DFT results

ErNbO4 (C2/c) by r²SCAN -> volume of the unit cell (Z = 4) 288.0 Å³
cubic CdSe (F$\bar{4}$3m, No. 216) by GGA-PBEsol -> volume of the unit cell (8 atoms) 225.9 Å³, volume per atom 28.24 Å³
RbCaIrH6 (F-43m) by GGA-PBEsol -> volume of the unit cell 450.6 Å³, number of atoms in the cell 36
Bi$_{8}$Ge$_{7}$RuTe$_{20}$ (Cm, No. 8) by r²SCAN+rVV10 -> volume of the unit cell 2213 Å³, number of atoms in the cell 72, volume per atom 30.74 Å³